Computed values

Ra2Mn(OH)6 (P21/c) | r2SCAN+U | K0 38 GPa
Mg2Pd2Si (C2/c) | DFT-r2SCAN | K0 89 GPa
Ra2ZrSi2O8 (P4bm) | DFT-r2SCAN | E_f -3.30 eV/atom
NaAgZrTe3 (P21/m) | r2SCAN+rVV10 | electron DOS effective mass 0.70 m₀ | conduction-band effective DOS at 300 K 1.5e+19 cm⁻³ | spacing of the two lowest CBs 0.17 eV | hole effective mass 0.50 m₀ | DOS effective mass m*_DOS (holes) 0.95 m₀ | effective density of states at the valence band edge at 300 K 2.3e+19 cm⁻³
PtSbTe (P213) | DFT-r2SCAN | K0 101 GPa
C4H12I4N2 (P-1) | evGW@r2SCAN | calculated bandgap 4.48 eV
normal spinel Mg2TiO4 (Fd-3m) | r2SCAN+U | total magnetic moment per atom 0.00 μB per atom
CaCdFeF6 (P42nm) | r2SCAN+U | spontaneous magnetization 0.36 T
ordered Zr2Ge0.5Si0.5 (I422) | DFT-HSE06 (remark: doubtful: it includes the strain energy of another functional's geometry) | E_f -0.86 eV/atom
Y2ZrIr (Pnma) | DFT-r2SCAN (remark: the magnetic order is undecided) | largest site-resolved magnetic moment 0.06 Bohr magnetons | spontaneous magnetization 0.03 T | magnitude of the spin polarisation of the Fermi-level density of states 8 %
VAsO5 (P4/nmm) | evGW0@r2SCAN | calculated lowest direct bandgap 4.732 eV
LaW2SiGeC (P4mm) | DFT-HSE06 | near-Fermi-level density of states (DOS, window half-width ≈ 0.4 eV) 0.288 states/eV per atom | maximum zone-centre vibrational frequency of the computational cell 760.5 cm-1 | mixing enthalpy with respect to P4/mmm LaW2Si2C and P4/mmm LaW2Ge2C -7.834 meV atom⁻¹
PdSnSe3 (C2/m), electrons as charge carriers | r2SCAN + SOC (remark: The undoped crystal's own electrons and holes change the coefficient by 10 μV/K or more up to 10¹⁸ per cm³ at 900 K, and the second set's often at heavier doping and lower temperature too. Those values hang on the gap, and on giving electrons and holes the same relaxation time. r2SCAN usually makes a gap too narrow) | Seebeck coefficient (1e+18 cm⁻³ doping, 600 K) -537 uV/K | Seebeck coefficient (1e+19 cm⁻³ doping, 600 K) -342 uV/K | Seebeck coefficient (1e+20 cm⁻³ doping, 600 K) -164 uV/K | Seebeck coefficient (1e+21 cm⁻³ doping, 600 K) -75 uV/K
zinc-blende AlSb(110)/rhombohedral NaScO2(10-14) heterojunction | r2SCAN+rVV10 with HSE06 band edges | valence band offset ΔEv (positive if lower in NaScO2) 2.49 eV | conduction band offset ΔEc (positive if lower in NaScO2) -1.74 eV
TiSn7O16 (Immm) | DFT-r2SCAN | specific heat capacity at 300 K 0.394 J g⁻¹ K⁻¹
V4Rh4As3P (Pm) | PET-OMat-S (machine-learned potential) | K0 169 GPa